Calculated properties

We ran HISS on tetragonal Cs₂TeCl₄Br₂(100) (space group I4/mmm) (thickness t = 7.5 Å) and found that its calculated band gap is 3.69 eV.

When tetragonal Li₂MgCdP₂ (space group P4̄m2) is calculated with HSE06, the BTE-calculated κ_latt in the direction of easiest heat flow at room temperature (DFT-HSE06) is 3.94 W/m·K.